r2SCAN+rVV10 predicts that Fm-3m Rh2P(111) on I4/mmm In(110), fit 3 has a work of separation of 2.17 J m⁻², a minimum atom–atom distance between film and substrate of 2.66 Å and a contact potential difference of 0.556 eV.